Simulation summary

Within r2SCAN meta-GGA, zirconium disulfide (ZrS2) [Fd-3m] is found to have a vibrational free energy F_vib at T = 50 K of 39 meV atom⁻¹, a vibrational free energy F_vib at T = 100 K of 36 meV atom⁻¹, a vibrational free energy F_vib at T = 200 K of 21 meV atom⁻¹, a vibrational free energy F_vib at T = 298 K of -3 meV atom⁻¹, a vibrational free energy F_vib at T = 600 K of -121 meV atom⁻¹ and a vibrational free energy F_vib at T = 1000 K of -337 meV atom⁻¹.

Within r²SCAN+U, Fe(PO4)F [C2/c] is found to have a vibrational free energy F_vib at T = 50 K of 78 meV atom⁻¹, a vibrational free energy F_vib at T = 100 K of 76 meV atom⁻¹, a vibrational free energy F_vib at T = 200 K of 67 meV atom⁻¹, a vibrational free energy F_vib at T = 298 K of 51 meV atom⁻¹, a vibrational free energy F_vib at T = 600 K of -31 meV atom⁻¹ and a vibrational free energy F_vib at T = 1000 K of -193 meV atom⁻¹.

CsAlBP2O8(OH) [P21/c] was studied in r2SCAN meta-GGA, where its vibrational free energy F_vib at T = 50 K equals 115 meV atom⁻¹, its vibrational free energy F_vib at T = 100 K equals 114 meV atom⁻¹, its vibrational free energy F_vib at T = 200 K equals 107 meV atom⁻¹, its vibrational free energy F_vib at T = 298 K equals 94 meV atom⁻¹, its vibrational free energy F_vib at T = 600 K equals 28 meV atom⁻¹ and its vibrational free energy F_vib at T = 1000 K equals -108 meV atom⁻¹.

Within r²SCAN+U, Y2CoPdO6 [P21/c] is found to have a vibrational free energy F_vib at T = 50 K of 62 meV atom⁻¹, a vibrational free energy F_vib at T = 100 K of 61 meV atom⁻¹, a vibrational free energy F_vib at T = 200 K of 52 meV atom⁻¹, a vibrational free energy F_vib at T = 298 K of 36 meV atom⁻¹, a vibrational free energy F_vib at T = 600 K of -51 meV atom⁻¹ and a vibrational free energy F_vib at T = 1000 K of -222 meV atom⁻¹.

Within r2SCAN meta-GGA, PdTiTeO6 [P-31c] is found to have a vibrational free energy F_vib at T = 50 K of 71 meV atom⁻¹, a vibrational free energy F_vib at T = 100 K of 70 meV atom⁻¹, a vibrational free energy F_vib at T = 200 K of 62 meV atom⁻¹, a vibrational free energy F_vib at T = 298 K of 47 meV atom⁻¹, a vibrational free energy F_vib at T = 600 K of -34 meV atom⁻¹ and a vibrational free energy F_vib at T = 1000 K of -195 meV atom⁻¹.

Nb3AsP6O24 [R3] was studied in r2SCAN meta-GGA, where its vibrational free energy F_vib at T = 50 K equals 91 meV atom⁻¹, its vibrational free energy F_vib at T = 100 K equals 90 meV atom⁻¹, its vibrational free energy F_vib at T = 200 K equals 81 meV atom⁻¹, its vibrational free energy F_vib at T = 298 K equals 67 meV atom⁻¹, its vibrational free energy F_vib at T = 600 K equals -9 meV atom⁻¹ and its vibrational free energy F_vib at T = 1000 K equals -161 meV atom⁻¹.

Within r²SCAN+U, BiFeSbO6 [P-3] is found to have a vibrational free energy F_vib at T = 50 K of 65 meV atom⁻¹, a vibrational free energy F_vib at T = 100 K of 63 meV atom⁻¹, a vibrational free energy F_vib at T = 200 K of 54 meV atom⁻¹, a vibrational free energy F_vib at T = 298 K of 37 meV atom⁻¹, a vibrational free energy F_vib at T = 600 K of -50 meV atom⁻¹ and a vibrational free energy F_vib at T = 1000 K of -221 meV atom⁻¹.

ScSbO4 [P21/c] was studied in r2SCAN meta-GGA, where its vibrational free energy F_vib at T = 50 K equals 73 meV atom⁻¹, its vibrational free energy F_vib at T = 100 K equals 72 meV atom⁻¹, its vibrational free energy F_vib at T = 200 K equals 66 meV atom⁻¹, its vibrational free energy F_vib at T = 298 K equals 52 meV atom⁻¹, its vibrational free energy F_vib at T = 600 K equals -24 meV atom⁻¹ and its vibrational free energy F_vib at T = 1000 K equals -180 meV atom⁻¹.

Within r2SCAN meta-GGA, double perovskite Ca2InTaO6 is found to have a vibrational free energy F_vib at T = 50 K of 61 meV atom⁻¹, a vibrational free energy F_vib at T = 100 K of 59 meV atom⁻¹, a vibrational free energy F_vib at T = 200 K of 50 meV atom⁻¹, a vibrational free energy F_vib at T = 298 K of 32 meV atom⁻¹, a vibrational free energy F_vib at T = 600 K of -58 meV atom⁻¹ and a vibrational free energy F_vib at T = 1000 K of -235 meV atom⁻¹.

Within r²SCAN+rVV10, Ca2(O2)Br3 [C2/m] is found to have a vibrational free energy F_vib at T = 50 K of 36 meV atom⁻¹, a vibrational free energy F_vib at T = 100 K of 31 meV atom⁻¹, a vibrational free energy F_vib at T = 200 K of 9 meV atom⁻¹, a vibrational free energy F_vib at T = 298 K of -24 meV atom⁻¹, a vibrational free energy F_vib at T = 600 K of -165 meV atom⁻¹ and a vibrational free energy F_vib at T = 1000 K of -411 meV atom⁻¹.

SrPd2P2 [I4/mmm] was studied in r2SCAN meta-GGA, where its vibrational free energy F_vib at T = 50 K equals 30 meV atom⁻¹, its vibrational free energy F_vib at T = 100 K equals 25 meV atom⁻¹, its vibrational free energy F_vib at T = 200 K equals 4 meV atom⁻¹, its vibrational free energy F_vib at T = 298 K equals -28 meV atom⁻¹, its vibrational free energy F_vib at T = 600 K equals -169 meV atom⁻¹ and its vibrational free energy F_vib at T = 1000 K equals -416 meV atom⁻¹.

beta′-gadolinium molybdate was studied in r2SCAN meta-GGA, where its vibrational free energy F_vib at T = 50 K equals 68 meV atom⁻¹, its vibrational free energy F_vib at T = 100 K equals 65 meV atom⁻¹, its vibrational free energy F_vib at T = 200 K equals 53 meV atom⁻¹, its vibrational free energy F_vib at T = 298 K equals 32 meV atom⁻¹, its vibrational free energy F_vib at T = 600 K equals -66 meV atom⁻¹ and its vibrational free energy F_vib at T = 1000 K equals -250 meV atom⁻¹.

Within r2SCAN meta-GGA, EuGa2Si2O8 [P-3] is found to have a vibrational free energy F_vib at T = 50 K of 82 meV atom⁻¹, a vibrational free energy F_vib at T = 100 K of 80 meV atom⁻¹, a vibrational free energy F_vib at T = 200 K of 70 meV atom⁻¹, a vibrational free energy F_vib at T = 298 K of 53 meV atom⁻¹, a vibrational free energy F_vib at T = 600 K of -30 meV atom⁻¹ and a vibrational free energy F_vib at T = 1000 K of -193 meV atom⁻¹.

Within r2SCAN meta-GGA, HgWO4 [C2/c] is found to have a vibrational free energy F_vib at T = 50 K of 65 meV atom⁻¹, a vibrational free energy F_vib at T = 100 K of 62 meV atom⁻¹, a vibrational free energy F_vib at T = 200 K of 48 meV atom⁻¹, a vibrational free energy F_vib at T = 298 K of 26 meV atom⁻¹, a vibrational free energy F_vib at T = 600 K of -76 meV atom⁻¹ and a vibrational free energy F_vib at T = 1000 K of -266 meV atom⁻¹.

Within r²SCAN+rVV10, Cu2CdSnTeSe3 [Cm] is found to have a vibrational free energy F_vib at T = 50 K of 23 meV atom⁻¹, a vibrational free energy F_vib at T = 100 K of 16 meV atom⁻¹, a vibrational free energy F_vib at T = 200 K of -10 meV atom⁻¹, a vibrational free energy F_vib at T = 298 K of -47 meV atom⁻¹, a vibrational free energy F_vib at T = 600 K of -205 meV atom⁻¹ and a vibrational free energy F_vib at T = 1000 K of -475 meV atom⁻¹.

Ca5Ge3H [I4/mcm] was studied in r2SCAN meta-GGA, where its vibrational free energy F_vib at T = 50 K equals 41 meV atom⁻¹, its vibrational free energy F_vib at T = 100 K equals 37 meV atom⁻¹, its vibrational free energy F_vib at T = 200 K equals 18 meV atom⁻¹, its vibrational free energy F_vib at T = 298 K equals -11 meV atom⁻¹, its vibrational free energy F_vib at T = 600 K equals -140 meV atom⁻¹ and its vibrational free energy F_vib at T = 1000 K equals -369 meV atom⁻¹.

Sr3GdRhO6 [R-3c] was studied in r2SCAN meta-GGA, where its vibrational free energy F_vib at T = 50 K equals 52 meV atom⁻¹, its vibrational free energy F_vib at T = 100 K equals 50 meV atom⁻¹, its vibrational free energy F_vib at T = 200 K equals 39 meV atom⁻¹, its vibrational free energy F_vib at T = 298 K equals 19 meV atom⁻¹, its vibrational free energy F_vib at T = 600 K equals -82 meV atom⁻¹ and its vibrational free energy F_vib at T = 1000 K equals -273 meV atom⁻¹.

Within r2SCAN meta-GGA, Mo3Sb7 [Im-3m] is found to have a vibrational free energy F_vib at T = 50 K of 25 meV atom⁻¹, a vibrational free energy F_vib at T = 100 K of 21 meV atom⁻¹, a vibrational free energy F_vib at T = 200 K of -2 meV atom⁻¹, a vibrational free energy F_vib at T = 298 K of -35 meV atom⁻¹, a vibrational free energy F_vib at T = 600 K of -182 meV atom⁻¹ and a vibrational free energy F_vib at T = 1000 K of -437 meV atom⁻¹.

manganese (Mn) [P4132] was studied in r2SCAN meta-GGA, where its vibrational free energy F_vib at T = 50 K equals 34 meV atom⁻¹, its vibrational free energy F_vib at T = 100 K equals 32 meV atom⁻¹, its vibrational free energy F_vib at T = 200 K equals 16 meV atom⁻¹, its vibrational free energy F_vib at T = 298 K equals -10 meV atom⁻¹, its vibrational free energy F_vib at T = 600 K equals -134 meV atom⁻¹ and its vibrational free energy F_vib at T = 1000 K equals -356 meV atom⁻¹.

KRh2As2 [I4/mmm] was studied in r2SCAN meta-GGA, where its vibrational free energy F_vib at T = 50 K equals 30 meV atom⁻¹, its vibrational free energy F_vib at T = 100 K equals 26 meV atom⁻¹, its vibrational free energy F_vib at T = 200 K equals 6 meV atom⁻¹, its vibrational free energy F_vib at T = 298 K equals -24 meV atom⁻¹, its vibrational free energy F_vib at T = 600 K equals -161 meV atom⁻¹ and its vibrational free energy F_vib at T = 1000 K equals -401 meV atom⁻¹.

Y2O2(CN2) [P-3m1] was studied in r2SCAN meta-GGA, where its vibrational free energy F_vib at T = 50 K equals 86 meV atom⁻¹, its vibrational free energy F_vib at T = 100 K equals 85 meV atom⁻¹, its vibrational free energy F_vib at T = 200 K equals 77 meV atom⁻¹, its vibrational free energy F_vib at T = 298 K equals 61 meV atom⁻¹, its vibrational free energy F_vib at T = 600 K equals -19 meV atom⁻¹ and its vibrational free energy F_vib at T = 1000 K equals -178 meV atom⁻¹.

ziesite (copper pyrovanadate) was studied in r2SCAN meta-GGA, where its vibrational free energy F_vib at T = 50 K equals 71 meV atom⁻¹, its vibrational free energy F_vib at T = 100 K equals 70 meV atom⁻¹, its vibrational free energy F_vib at T = 200 K equals 59 meV atom⁻¹, its vibrational free energy F_vib at T = 298 K equals 42 meV atom⁻¹, its vibrational free energy F_vib at T = 600 K equals -47 meV atom⁻¹ and its vibrational free energy F_vib at T = 1000 K equals -219 meV atom⁻¹.

Within r2SCAN meta-GGA, La(CN2)F [Cmcm] is found to have a vibrational free energy F_vib at T = 50 K of 88 meV atom⁻¹, a vibrational free energy F_vib at T = 100 K of 87 meV atom⁻¹, a vibrational free energy F_vib at T = 200 K of 76 meV atom⁻¹, a vibrational free energy F_vib at T = 298 K of 58 meV atom⁻¹, a vibrational free energy F_vib at T = 600 K of -31 meV atom⁻¹ and a vibrational free energy F_vib at T = 1000 K of -201 meV atom⁻¹.

Within r²SCAN+rVV10, potassium hexachloroniobate(IV) (K2NbCl6) [P4/mnc] is found to have a vibrational free energy F_vib at T = 50 K of 26 meV atom⁻¹, a vibrational free energy F_vib at T = 100 K of 20 meV atom⁻¹, a vibrational free energy F_vib at T = 200 K of -5 meV atom⁻¹, a vibrational free energy F_vib at T = 298 K of -40 meV atom⁻¹, a vibrational free energy F_vib at T = 600 K of -193 meV atom⁻¹ and a vibrational free energy F_vib at T = 1000 K of -455 meV atom⁻¹.

YIrSn [Pnma] was studied in r2SCAN meta-GGA, where its vibrational free energy F_vib at T = 50 K equals 22 meV atom⁻¹, its vibrational free energy F_vib at T = 100 K equals 17 meV atom⁻¹, its vibrational free energy F_vib at T = 200 K equals -8 meV atom⁻¹, its vibrational free energy F_vib at T = 298 K equals -44 meV atom⁻¹, its vibrational free energy F_vib at T = 600 K equals -199 meV atom⁻¹ and its vibrational free energy F_vib at T = 1000 K equals -464 meV atom⁻¹.

beta-sodium disulfide was studied in r2SCAN meta-GGA, where its vibrational free energy F_vib at T = 50 K equals 33 meV atom⁻¹, its vibrational free energy F_vib at T = 100 K equals 29 meV atom⁻¹, its vibrational free energy F_vib at T = 200 K equals 11 meV atom⁻¹, its vibrational free energy F_vib at T = 298 K equals -18 meV atom⁻¹, its vibrational free energy F_vib at T = 600 K equals -149 meV atom⁻¹ and its vibrational free energy F_vib at T = 1000 K equals -382 meV atom⁻¹.

CuSiAsS [R3m] was studied in r2SCAN meta-GGA, where its vibrational free energy F_vib at T = 50 K equals 44 meV atom⁻¹, its vibrational free energy F_vib at T = 100 K equals 41 meV atom⁻¹, its vibrational free energy F_vib at T = 200 K equals 26 meV atom⁻¹, its vibrational free energy F_vib at T = 298 K equals 1 meV atom⁻¹, its vibrational free energy F_vib at T = 600 K equals -114 meV atom⁻¹ and its vibrational free energy F_vib at T = 1000 K equals -324 meV atom⁻¹.

Ag6SiF12 [R-3] was studied in r2SCAN meta-GGA, where its vibrational free energy F_vib at T = 50 K equals 41 meV atom⁻¹, its vibrational free energy F_vib at T = 100 K equals 35 meV atom⁻¹, its vibrational free energy F_vib at T = 200 K equals 15 meV atom⁻¹, its vibrational free energy F_vib at T = 298 K equals -16 meV atom⁻¹, its vibrational free energy F_vib at T = 600 K equals -149 meV atom⁻¹ and its vibrational free energy F_vib at T = 1000 K equals -383 meV atom⁻¹.

Within r2SCAN meta-GGA, Tb2OSeF2 [P63/m] is found to have a vibrational free energy F_vib at T = 50 K of 44 meV atom⁻¹, a vibrational free energy F_vib at T = 100 K of 42 meV atom⁻¹, a vibrational free energy F_vib at T = 200 K of 27 meV atom⁻¹, a vibrational free energy F_vib at T = 298 K of 4 meV atom⁻¹, a vibrational free energy F_vib at T = 600 K of -109 meV atom⁻¹ and a vibrational free energy F_vib at T = 1000 K of -316 meV atom⁻¹.

Na2GeS3 [P21/c] was studied in r2SCAN meta-GGA, where its vibrational free energy F_vib at T = 50 K equals 35 meV atom⁻¹, its vibrational free energy F_vib at T = 100 K equals 31 meV atom⁻¹, its vibrational free energy F_vib at T = 200 K equals 13 meV atom⁻¹, its vibrational free energy F_vib at T = 298 K equals -16 meV atom⁻¹, its vibrational free energy F_vib at T = 600 K equals -146 meV atom⁻¹ and its vibrational free energy F_vib at T = 1000 K equals -377 meV atom⁻¹.

Within r2SCAN meta-GGA, LiScSe2 [R-3m] is found to have a vibrational free energy F_vib at T = 50 K of 31 meV atom⁻¹, a vibrational free energy F_vib at T = 100 K of 28 meV atom⁻¹, a vibrational free energy F_vib at T = 200 K of 10 meV atom⁻¹, a vibrational free energy F_vib at T = 298 K of -19 meV atom⁻¹, a vibrational free energy F_vib at T = 600 K of -151 meV atom⁻¹ and a vibrational free energy F_vib at T = 1000 K of -385 meV atom⁻¹.

nickel disilicide (NiSi2) [Cmce] was studied in r2SCAN meta-GGA, where its vibrational free energy F_vib at T = 50 K equals 50 meV atom⁻¹, its vibrational free energy F_vib at T = 100 K equals 49 meV atom⁻¹, its vibrational free energy F_vib at T = 200 K equals 39 meV atom⁻¹, its vibrational free energy F_vib at T = 298 K equals 20 meV atom⁻¹, its vibrational free energy F_vib at T = 600 K equals -76 meV atom⁻¹ and its vibrational free energy F_vib at T = 1000 K equals -262 meV atom⁻¹.